First-principles data

formula  symmetry  case  method  result
rhombohedral ordered BaPt₃In₀.₅Al₀.₅  R3̄m  -  r2SCAN  avg. Bader vol. (Ba) 27.3 Å^3; avg. Bader vol. (Pt) 25.2 Å^3; avg. Bader vol. (In) 19.2 Å^3; avg. Bader vol. (Al) 5.6 Å^3
trigonal ordered TaReS₀.₅Te₃.₅  P3m1  fixed V₂Re₂STe₇ cell  r2SCAN  magnetic moment 0.24 μ_B/atom